First-principles data

According to PBE, Te8O (space group C2) has a conventional cell volume (18 atoms) of 572.2 Å³.